Simulation summary

TiBr3 (space group Pm-3m) by rev-vdW-DF2 → magnetization M 0.25 μB per atom
HgAuSBr (space group Pbcm) by r²SCAN+rVV10 → calculated band gap 2.00 eV
B20 CoSi by r²SCAN+rVV10 → magnetization M 0.00 μB per atom
BaAg2S2 (space group R-3m) by r²SCAN+rVV10 → mass per unit volume 5.58 g/cm3, decomposition energy (negative if stable) 122 meV/atom, cohesive energy of the solid 3.88 eV per atom